{"compound": "Y4FeCl4", "space_group": "C2/c", "method": "r²SCAN+rVV10", "energy above hull [meV/atom]": 37, "cohesive energy [eV/atom]": 4.68, "density [g/cm³]": 4.00}
{"compound": "GdKCs2At6", "space_group": "Fm-3m", "method": "r²SCAN+rVV10", "energy above hull [meV/atom]": 59, "density [g/cm³]": 5.36, "formation energy with spin-orbit coupling [eV/atom]": -1.309}
{"compound": "Y2SiP4O15", "space_group": "P2_12_12", "method": "r2SCAN", "energy above hull [meV/atom]": 11, "cohesive energy [eV/atom]": 6.07, "density [g/cm³]": 3.02}
{"compound": "C5H4O4", "space_group": "Cmcm", "method": "r²SCAN+rVV10", "energy above hull [meV/atom]": 450, "cohesive energy [eV/atom]": 4.92, "density [g/cm³]": 1.67}
{"compound": "Rb3Pb2PaS6", "space_group": "C2/m", "method": "r²SCAN+rVV10", "energy above hull [meV/atom]": 0.0, "cohesive energy [eV/atom]": 4.25, "density [g/cm³]": 5.21, "formation energy with spin-orbit coupling [eV/atom]": -1.376}
{"compound": "YAgCs2F6", "space_group": "Fm-3m", "method": "r2SCAN", "energy above hull [meV/atom]": 3, "cohesive energy [eV/atom]": 4.58, "density [g/cm³]": 4.88}
{"compound": "SnGa2F8", "space_group": "P-3m1", "method": "r2SCAN", "energy above hull [meV/atom]": 131, "cohesive energy [eV/atom]": 4.09, "density [g/cm³]": 4.33, "formation energy with spin-orbit coupling [eV/atom]": -2.633}
{"compound": "TlSn2Br5", "space_group": "I4/mcm", "method": "r²SCAN+rVV10", "energy above hull [meV/atom]": 0.0, "cohesive energy [eV/atom]": 2.97, "density [g/cm³]": 5.71, "formation energy with spin-orbit coupling [eV/atom]": -0.853}
{"compound": "AmFr2Cl6", "space_group": "I4/mmm", "method": "r²SCAN+rVV10", "energy above hull [meV/atom]": 0.0, "density [g/cm³]": 5.06}
{"compound": "AmCuCl6", "space_group": "C2/m", "method": "r²SCAN+rVV10", "energy above hull [meV/atom]": 74, "cohesive energy [eV/atom]": 3.28, "density [g/cm³]": 4.27, "formation energy with spin-orbit coupling [eV/atom]": -1.491}
{"compound": "CuTlCs2F6", "space_group": "Fm-3m", "method": "r2SCAN", "energy above hull [meV/atom]": 26, "cohesive energy [eV/atom]": 3.64, "density [g/cm³]": 5.86, "formation energy with spin-orbit coupling [eV/atom]": -2.356}
{"compound": "Be2K2O3", "space_group": "P2_1/c", "method": "r2SCAN", "energy above hull [meV/atom]": 13, "cohesive energy [eV/atom]": 4.85, "density [g/cm³]": 2.58}
{"compound": "ScBa3B9O18", "space_group": "P6_3/m", "method": "r2SCAN", "energy above hull [meV/atom]": 1, "cohesive energy [eV/atom]": 6.70, "density [g/cm³]": 3.83}
{"compound": "Ag2TmErTe4", "space_group": "Cmm2", "method": "r²SCAN+rVV10", "remark": "4f levels left out", "energy above hull [meV/atom]": 0.0, "density [g/cm³]": 7.75, "formation energy with spin-orbit coupling [eV/atom]": -1.042}
{"compound": "PbLiNa2Br5", "space_group": "Cmc2_1", "method": "r²SCAN+rVV10", "energy above hull [meV/atom]": 60, "cohesive energy [eV/atom]": 3.08, "density [g/cm³]": 4.18, "formation energy with spin-orbit coupling [eV/atom]": -1.444}
{"compound": "Cr3TeBr7", "space_group": "P3m1", "method": "r²SCAN+U+rVV10", "energy above hull [meV/atom]": 9, "density [g/cm³]": 4.75, "formation energy with spin-orbit coupling [eV/atom]": -0.887}
{"compound": "VHg2CsBr8", "space_group": "P-1", "method": "r²SCAN+rVV10", "energy above hull [meV/atom]": 45, "cohesive energy [eV/atom]": 2.57, "density [g/cm³]": 5.16, "formation energy with spin-orbit coupling [eV/atom]": -0.981}
{"compound": "USrCs2Se4", "space_group": "P2/m", "method": "r²SCAN+rVV10", "energy above hull [meV/atom]": 0.0, "cohesive energy [eV/atom]": 4.33, "density [g/cm³]": 5.43, "formation energy with spin-orbit coupling [eV/atom]": -1.792}
{"compound": "NaCs2PCl6", "space_group": "Fm-3m", "method": "r²SCAN+rVV10", "energy above hull [meV/atom]": 33, "cohesive energy [eV/atom]": 3.10, "density [g/cm³]": 3.23}
{"compound": "AgCuInF6", "space_group": "C2/c", "method": "r2SCAN", "energy above hull [meV/atom]": 49, "cohesive energy [eV/atom]": 3.68, "density [g/cm³]": 5.03}
{"compound": "MoO(SO4)", "space_group": "P-1", "method": "r²SCAN+U", "energy above hull [meV/atom]": 0.0, "density [g/cm³]": 3.93}
{"compound": "Bi2InK2Cs", "space_group": "Ibam", "method": "r²SCAN+rVV10", "energy above hull [meV/atom]": 45, "cohesive energy [eV/atom]": 2.21, "density [g/cm³]": 4.61, "formation energy with spin-orbit coupling [eV/atom]": -0.476}
{"compound": "MnNaK2O4", "space_group": "Fddd", "method": "r²SCAN+U", "energy above hull [meV/atom]": 0.0, "density [g/cm³]": 2.94}
{"compound": "UCaK2S4", "space_group": "P2/m", "method": "r²SCAN+rVV10", "energy above hull [meV/atom]": 0.0, "cohesive energy [eV/atom]": 4.73, "density [g/cm³]": 3.83}